Simulation summary

Calculations on As2BeMn6Nb6Si3 (space group P321) with r2SCAN+DMFT at 600 K with a fixed double counting, paramagnetic yield a DMFT gap in the paramagnetic phase of 0.0 eV, a highest DMFT-calculated instantaneous local moment along the quantization axis of 2.23 μB and a largest long-time local moment (z component, paramagnetic DMFT) of 0.99 μB.
Calculations on Ca2Ir3RhSi4 (space group P-4m2) with r²SCAN yield an enthalpy of formation of -0.98 eV per atom.
With r²SCAN, we obtain for Cu3O4 (space group Ibam) a volume per atom of 10.7 A^3/atom.
With r²SCAN, we obtain for As2PPd8 (space group C2/m) a mean Bader charge on palladium atoms of -0.04 e, a mean Bader charge on arsenic atoms of 0.15 e and a mean Bader charge on phosphorus atoms of 0.03 e.
In the lab, BaO (Fm-3m) shows a shear modulus of 36 GPa (298 K). In the lab, BaO (rock salt, Fm-3m) shows a Poisson's ratio of 0.282 (280 K, adiabatic, Hill average of single-crystal constants, ultrasonic pulse) and a longitudinal speed of sound of 4.528 km/s (296 K, adiabatic, Hill average of single-crystal constants, ultrasonic pulse). Calculations on barium oxide (BaO) (space group P63/m) with r²SCAN yield a shear modulus (VRH average) of 6.91 GPa, an isotropic Young's modulus in the Voigt–Reuss–Hill (VRH) scheme of 19.52 GPa, a total-energy difference E − E_P63/mmc of 136.9 meV atom⁻¹, a Poisson's ratio νH in the Hill approximation of 0.413 and a longitudinal sound velocity vl (polycrystalline) of 3.415 km s⁻¹.
Calculations on AcAgRaS3 (space group C2/m) with r2SCAN+rVV10 yield a conduction-band effective mass of 0.29 m₀.
Calculations on InTe8Ti5 (space group C2/m) with r2SCAN+rVV10 yield a maximum ρλ over the transport axes of 313 ×10⁻¹⁶ Ω m² and a transport spin polarization of -4 %.
With GGA-PBEsol, we obtain for C2HfV2 (space group P3m1) (on the lattice of HfTi2C2) a mean nearest-neighbour (NN) spacing of 2.113 Å and a mean radius of the first coordination shell around the vanadium site of 2.100 Å.
Calculations on CdMgS4Zn2 (space group Pc) with r2SCANh yield an electronic part of the relative permittivity (εel) of 4.73, a lowest optical phonon frequency ω_opt(Γ) of 55 cm⁻¹ and a highest phonon frequency at Γ with the non-analytical term correction of 387 cm⁻¹.
Calculations on SrCoAs2 (space group P4/nmm) with r2SCAN+SOC yield a Co orbital moment for magnetization along [1 −1 0] of 0.069 μB and a Co orbital moment for magnetization along [110] of 0.041 μB.
Calculations on CuMgOF2 (space group Pnnm) with r²SCAN yield a ρ of 4.14 g/cm^3, an E_hull (compound itself excluded from the hull) of 153 meV atom⁻¹, a cohesion energy of 4.50 eV per atom and a total density of states (TDOS) at EF of 0.19 per eV per atom.
Calculations on La2P3Sc (space group P-3m1) with r²SCAN yield a principal component of the electric field gradient at the lanthanum site of -0.34 ×10²¹ V/m², an asymmetry parameter of the electric field gradient at La of 0.00, a La NQCC (absolute value) of 1.69 MHz, a highest La NQR frequency of 0.362 MHz, a principal component of the electric field gradient at the scandium site of 0.20 ×10²¹ V/m² and an asymmetry parameter of the electric field gradient at Sc of 0.00.
With r2SCAN+rVV10 with HSE06 band edges, we obtain for β-YSF(10-10) on top of cubic CaS(100) a VBO (YSF relative to CaS) of -1.07 eV and a CBO (YSF relative to CaS) of -0.931 eV.
Experiment gives Rh7B3 (P63mc) a band gap of 0 eV (metallic, no gap). With r²SCAN, we obtain for Rh7B3 (space group P63mc) a calculated band-gap energy of 0.00 eV.
Calculations on Lu3CuO6 (space group P-1) (+3% uniaxial strain along [010]) with r²SCAN yield a conduction-band effective mass of 1.72 m₀.
Calculations on Al2AsIn2P3 (space group R3m) with GGA-PBEsol yield a lowest q = 0 optical phonon frequency ν_opt (minus sign if imaginary) of 41.03 cm⁻¹.